First-principles data

r²SCAN run on La₂Co₃NiSi₄ (space group P4̄m2) finished: energy above hull (E_hull) = 5 meV atom⁻¹, atomization energy per atom = 5.22 eV per atom, N(EF) = 0.57 per eV per atom, bare linear specific-heat coefficient γb = 13.5 mJ/(mol K²), density = 6.39 g cm⁻³
r²SCAN run on Ru₂Rh₄Pt₃ (space group C2/m) finished: energy above hull (E_hull) = 14 meV atom⁻¹, atomization energy per atom = 5.74 eV per atom, N(EF) = 0.99 per eV per atom, bare linear specific-heat coefficient γb = 21.06 mJ/(mol K²), density = 15.59 g cm⁻³, spin-orbit-corrected formation energy per atom = -0.029 eV per atom
r²SCAN+rVV10 run on amorphous Sn46In27Hf16Ga11 oxide (remark: a learned potential made the glass) finished: vibrational entropy S_vib at room temperature = 2.45 k_B per atom, zero-point energy = 66.6 meV atom⁻¹
r²SCAN run on Ni₂CuAuZn₄ (space group R3̄m) finished: energy above hull (E_hull) = 44 meV atom⁻¹, atomization energy per atom = 2.98 eV per atom, N(EF) = 0.37 per eV per atom, bare linear specific-heat coefficient γb = 7.04 mJ/(mol K²), density = 10.36 g cm⁻³, spin-orbit-corrected formation energy per atom = -0.177 eV per atom
r²SCAN+U run on Na₃Co(CO₃)(PO₄) (space group P2₁) finished: constant-volume heat capacity at 50 K = 42 J/(mol K), constant-volume heat capacity at 100 K = 114 J/(mol K), constant-volume heat capacity at 200 K = 188 J/(mol K), constant-volume heat capacity at 298 K = 226 J/(mol K), constant-volume heat capacity at 600 K = 283 J/(mol K), constant-volume heat capacity at 1000 K = 307 J/(mol K)
PBEsol+DMFT run on PdSe2F (space group C2221), +3% uniaxial strain along [100] finished: Sommerfeld coefficient γ = 4.648 mJ/(mol K²)
PBEsol+DMFT run on NbPd₄ (space group I4/m), (001) biaxial strain, ε = -1.5% finished: Sommerfeld coefficient γ = 8.035 mJ/(mol K²)
r²SCAN run on TiTaPd₂ (space group P4/mmm) finished: energy above hull (E_hull) = 83 meV atom⁻¹, atomization energy per atom = 5.62 eV per atom, N(EF) = 0.74 per eV per atom, bare linear specific-heat coefficient γb = 7.00 mJ/(mol K²), density = 11.66 g cm⁻³, spin-orbit-corrected formation energy per atom = -0.405 eV per atom